Computed values

NaLa2RuO6 (P21/c, no. 14)
functional: r2SCAN
one-dimensional r.m.s. amplitude of vibration of sodium atoms at 298 K: 0.087 Å
one-dimensional r.m.s. amplitude of vibration of lanthanum atoms at 298 K: 0.079 Å
one-dimensional r.m.s. amplitude of vibration of ruthenium atoms at 298 K: 0.061 Å
one-dimensional r.m.s. amplitude of vibration of oxygen atoms at 298 K: 0.090 Å

perovskite KMgF3
functional: r2SCAN
one-dimensional r.m.s. amplitude of vibration of potassium atoms at 298 K: 0.104 Å
one-dimensional r.m.s. amplitude of vibration of magnesium atoms at 298 K: 0.073 Å
one-dimensional r.m.s. amplitude of vibration of fluorine atoms at 298 K: 0.102 Å

Mg2Cd2TeSe3 (C2, no. 5)
functional: r2SCAN+rVV10
one-dimensional r.m.s. amplitude of vibration of magnesium atoms at 298 K: 0.132 Å
one-dimensional r.m.s. amplitude of vibration of cadmium atoms at 298 K: 0.143 Å
one-dimensional r.m.s. amplitude of vibration of tellurium atoms at 298 K: 0.125 Å
one-dimensional r.m.s. amplitude of vibration of selenium atoms at 298 K: 0.122 Å

La2S3 (Pnma, no. 62)
functional: r2SCAN+rVV10
one-dimensional r.m.s. amplitude of vibration of lanthanum atoms at 298 K: 0.081 Å
one-dimensional r.m.s. amplitude of vibration of sulfur atoms at 298 K: 0.089 Å

LiGaI3 (P21/m, no. 11)
functional: r2SCAN+rVV10
one-dimensional r.m.s. amplitude of vibration of lithium atoms at 298 K: 0.241 Å
one-dimensional r.m.s. amplitude of vibration of gallium atoms at 298 K: 0.141 Å
one-dimensional r.m.s. amplitude of vibration of iodine atoms at 298 K: 0.158 Å

MgMn2O4 (I41/a, no. 88)
functional: r2SCAN+U
one-dimensional r.m.s. amplitude of vibration of magnesium atoms at 298 K: 0.073 Å
one-dimensional r.m.s. amplitude of vibration of manganese atoms at 298 K: 0.065 Å
one-dimensional r.m.s. amplitude of vibration of oxygen atoms at 298 K: 0.075 Å

K3DySi2O7 (P63/mcm)
functional: r2SCAN
one-dimensional r.m.s. amplitude of vibration of potassium atoms at 298 K: 0.124 Å
one-dimensional r.m.s. amplitude of vibration of dysprosium atoms at 298 K: 0.065 Å
one-dimensional r.m.s. amplitude of vibration of silicon atoms at 298 K: 0.069 Å
one-dimensional r.m.s. amplitude of vibration of oxygen atoms at 298 K: 0.109 Å

Sr5Cr3O12F (P21, no. 4)
functional: r2SCAN+U
one-dimensional r.m.s. amplitude of vibration of strontium atoms at 298 K: 0.098 Å
one-dimensional r.m.s. amplitude of vibration of chromium atoms at 298 K: 0.083 Å
one-dimensional r.m.s. amplitude of vibration of oxygen atoms at 298 K: 0.125 Å
one-dimensional r.m.s. amplitude of vibration of fluorine atoms at 298 K: 0.156 Å

PrBr3 (P63/m, no. 176)
functional: r2SCAN+rVV10
one-dimensional r.m.s. amplitude of vibration of praseodymium atoms at 298 K: 0.101 Å
one-dimensional r.m.s. amplitude of vibration of bromine atoms at 298 K: 0.111 Å

KZn4AsP2 (R-3m, no. 166)
functional: r2SCAN
one-dimensional r.m.s. amplitude of vibration of potassium atoms at 298 K: 0.132 Å
one-dimensional r.m.s. amplitude of vibration of zinc atoms at 298 K: 0.134 Å
one-dimensional r.m.s. amplitude of vibration of arsenic atoms at 298 K: 0.121 Å
one-dimensional r.m.s. amplitude of vibration of phosphorus atoms at 298 K: 0.105 Å

syngenite (K2Ca(SO4)2·H2O)
functional: r2SCAN
one-dimensional r.m.s. amplitude of vibration of potassium atoms at 298 K: 0.143 Å
one-dimensional r.m.s. amplitude of vibration of calcium atoms at 298 K: 0.101 Å
one-dimensional r.m.s. amplitude of vibration of hydrogen atoms at 298 K: 0.176 Å
one-dimensional r.m.s. amplitude of vibration of sulfur atoms at 298 K: 0.100 Å
one-dimensional r.m.s. amplitude of vibration of oxygen atoms at 298 K: 0.135 Å

MnGaAlSe4 (I-4, no. 82)
functional: r2SCAN+rVV10
one-dimensional r.m.s. amplitude of vibration of manganese atoms at 298 K: 0.118 Å
one-dimensional r.m.s. amplitude of vibration of gallium atoms at 298 K: 0.108 Å
one-dimensional r.m.s. amplitude of vibration of aluminum atoms at 298 K: 0.102 Å
one-dimensional r.m.s. amplitude of vibration of selenium atoms at 298 K: 0.106 Å

Sr2YCu2AlO7 (Ima2)
functional: r2SCAN
one-dimensional r.m.s. amplitude of vibration of strontium atoms at 298 K: 0.087 Å
one-dimensional r.m.s. amplitude of vibration of yttrium atoms at 298 K: 0.069 Å
one-dimensional r.m.s. amplitude of vibration of copper atoms at 298 K: 0.073 Å
one-dimensional r.m.s. amplitude of vibration of aluminum atoms at 298 K: 0.070 Å
one-dimensional r.m.s. amplitude of vibration of oxygen atoms at 298 K: 0.090 Å

CaLa2Se4 (P2/m, no. 10)
functional: r2SCAN+rVV10
one-dimensional r.m.s. amplitude of vibration of calcium atoms at 298 K: 0.107 Å
one-dimensional r.m.s. amplitude of vibration of lanthanum atoms at 298 K: 0.098 Å
one-dimensional r.m.s. amplitude of vibration of selenium atoms at 298 K: 0.102 Å

Cu3VTe3S (R3m, no. 160)
functional: r2SCAN
one-dimensional r.m.s. amplitude of vibration of copper atoms at 298 K: 0.116 Å
one-dimensional r.m.s. amplitude of vibration of vanadium atoms at 298 K: 0.087 Å
one-dimensional r.m.s. amplitude of vibration of tellurium atoms at 298 K: 0.102 Å
one-dimensional r.m.s. amplitude of vibration of sulfur atoms at 298 K: 0.102 Å

Zr6Co7Al16 (Fm-3m, no. 225)
functional: r2SCAN
one-dimensional r.m.s. amplitude of vibration of zirconium atoms at 298 K: 0.067 Å
one-dimensional r.m.s. amplitude of vibration of cobalt atoms at 298 K: 0.068 Å
one-dimensional r.m.s. amplitude of vibration of aluminum atoms at 298 K: 0.069 Å